1. Al1 Pt1 Sc1 (Pnma): r2SCAN shear modulus G 37 GPa, Young's modulus E 101 GPa
2. ThCl2F2 (Immm): r2SCAN+rVV10 shear modulus G 18 GPa, Young's modulus E 46 GPa